[r2SCAN+U] Fr2AgFeF6 in Fm-3m: unit-cell volume = 716.4 Å³, number of atoms in the cell = 40, volume per atom = 17.91 Å³
[PBEsol] BaSrLa2Zn4Si4 in C2/m: unit-cell volume = 554.8 Å³, number of formula units Z = 2
[r2SCAN+rVV10] Y6BiSb3As2 in C2/m: unit-cell volume = 673.2 Å³, number of atoms in the cell = 24
[r²SCAN] Ba2RuPtGa6 in R-3m: unit-cell volume (hexagonal axes, Z = 3) = 669.0 Å³
[HSEsol] K4LiAl5Te10 in I-4: unit-cell volume = 2726 Å³, number of atoms in the cell = 80
[r²SCAN] LuZrSb in I4/mmm: unit-cell volume = 292.4 Å³, number of atoms in the cell = 12
[r²SCAN] URh2B2C in I4/mmm: unit-cell volume = 147.8 Å³, number of atoms in the cell = 12
[LDA] 2H-germanium carbide: unit-cell volume (4 atoms) = 46.82 Å³
[LDA] CdZnAl3InO8 in Cm: unit-cell volume (28 atoms) = 297.6 Å³, volume per atom = 10.63 Å³
[HSE12s] RuPdSi in P4/nmm (remark: doubtful: it relaxed to a cell whose proportions differ from the given one's by over 8%): unit-cell volume (6 atoms) = 88.98 Å³, volume per atom = 14.83 Å³
[r²SCAN] InGa4As3P2 in R3m: unit-cell volume (hexagonal axes) = 684.4 Å³, number of formula units Z = 3
[HSE06] Cs2LiSbCl6 in Fm-3m: unit-cell volume = 1182 Å³, number of formula units Z = 4